Computed values

HSE06 run on silver plutonium fluoride (Ag6PuF12) in R-3, No. 148 finished: theoretical single-spin-channel band gap = 3.84 eV
HSE06 run on barium scandium vanadium oxide (BaScV2O8) in P-3m1, No. 164 finished: theoretical single-spin-channel band gap = 5.28 eV
HSE06 run on strontium yttrium nickel oxide (Sr3YNi2O8) in Amm2, No. 38 finished: theoretical single-spin-channel band gap = 2.92 eV
HSE06 run on quadruple perovskite BiCu3Mn4O12 finished: theoretical single-spin-channel band gap = 3.32 eV
HSE06 run on strontium yttrium titanium oxide (Sr4YTi3O12) in Im-3m, No. 229 finished: theoretical single-spin-channel band gap = 4.25 eV
HSE06 run on manganese chromium molybdenum oxide (MnCr2MoO8) in Cmmm, No. 65 finished: theoretical single-spin-channel band gap = 1.74 eV
HSE06 run on strontium cobalt ruthenium oxide (Sr6Co2RuO12) in C2/m, No. 12 finished: theoretical single-spin-channel band gap = 2.53 eV
HSE06 run on manganese platinum iridium oxide (MnPtIrO6) in P-31c, No. 163 finished: theoretical single-spin-channel band gap = 3.84 eV
HSE06 run on strontium copper rhodium oxide (Sr2CuRhO6) in I4/m, No. 87 finished: theoretical single-spin-channel band gap = 3.27 eV
HSE06 run on potassium sodium magnesium fluoride (K4NaMg3F12) in Im-3m, No. 229 finished: theoretical single-spin-channel band gap = 9.71 eV
HSE06 run on Tl2Mn2AsS6 in C2/m finished: theoretical single-spin-channel band gap = 1.88 eV
HSE06 run on calcium silver bromide (CaAg4Br8) in R-3m, No. 166 finished: theoretical single-spin-channel band gap = 4.19 eV